DFT results

* B1 hafnium mononitride: PBEsol unit-cell volume (Z = 4) 91.20 Å³
* Cs1 Sb1 Te2 (R-3m): PBE unit-cell volume (hexagonal axes) 486.4 Å³, number of formula units Z 3
* Cr8AlIn intermetallic (P-1): r2SCAN (remark: not the ground state; doubtful) unit-cell volume 124.3 Å³, number of formula units Z 1
* ZrBe2 intermetallic (P6/mmm): PBEsol unit-cell volume 39.99 Å³, number of atoms in the cell 3, volume per atom 13.33 Å³
* cobalt gallium germanide (Co3GaGe2) (P6/mmm): PBEsol unit-cell volume (Z = 1) 80.56 Å³
* rhombohedral perovskite lanthanum aluminum oxide: SevenNet-0 (machine-learned potential) unit-cell volume (hexagonal axes) 334.4 Å³, number of atoms in the cell 30
* S5 Se1 V3 (P3m1): r²SCAN+D3(BJ) unit-cell volume 159.9 Å³, number of atoms in the cell 9, volume per atom 17.76 Å³
* NiZr intermetallic (P2_1/m): PBEsol unit-cell volume (4 atoms) 64.63 Å³
* strontium zirconium niobium nitride (SrZr2NbN5) (Cmcm): r2SCAN unit-cell volume 473.4 Å³, number of formula units Z 4
* Ni4Pt5Al9 intermetallic (P-3m1): PBE unit-cell volume (Z = 1) 246.1 Å³
* Cr2MnB12 (Pnnm): r2SCAN unit-cell volume 217.8 Å³, number of formula units Z 2
* Mg4 S1 Se1 Te2 (I-4): HSE06 unit-cell volume 458.1 Å³, number of formula units Z 2